ScMgRu4Ga2 intermetallic (P4/mmm) by r2SCAN → computed energy band gap 0.00 eV
Y2CoGe4 (yttrium cobalt germanide) (Amm2) by r2SCAN → R(450 nm) 49 %, R(550 nm) 48 %, R(633 nm) 48 %, R(650 nm) 47 %
magnesium titanate (P-1) by r2SCAN shifted to the HSE06 gap → refractive index in the long-wavelength limit 1.79, ε_∞ 3.20, n(589 nm) 1.82, double refraction at long wavelengths 0.172, birefringence at 589 nm 0.187, Abbe number 33; vs expt.: MgTiO3 (geikielite (hexagonal), R-3): refractive index = 2.19 (mean index)
Ti3V3Sn2 intermetallic (R32) by r2SCAN → relative change in magnetic moment per unit volumetric strain, (dM/M)/(dV/V) 2.04
TlLa5Te4 (thallium lanthanum telluride) (I4/m) by r2SCAN+rVV10 → ħω_p (intraband, unscreened) 2.87 eV, lowest unscreened intraband plasma energy over electric-field directions 2.70 eV, lowest-energy plasmon 10.52 eV, total solar absorptance of an opaque surface 60 %, daylight transmittance of a 10 nm film 55 %, width of the hyperbolic frequency range 0.00 eV
ZnIn2SnP4 (zinc indium tin phosphide) (I-42m) by r2SCAN → magnetic moment 0.00 μB per atom
beta-silicon nitride, complex of N-site C and Si-site Mg by HSE06 (remark: C_N–Mg_Si(+3) can rearrange into a lower defect; C_N–Mg_Si can rearrange into a lower defect) → complex binding energy (positive = bound) for Fermi level at the valence band maximum 1.48 eV
V5Ni intermetallic (Cmmm) by r2SCAN → magnetic moment 0.00 μB per atom